Calculated properties

crystal; symmetry; system; theory; surface ionization energy [eV]
tungsten trisulfide; P4/ncc; free-standing 2D crystal, 1-layer-thick film; r²SCAN; 5.96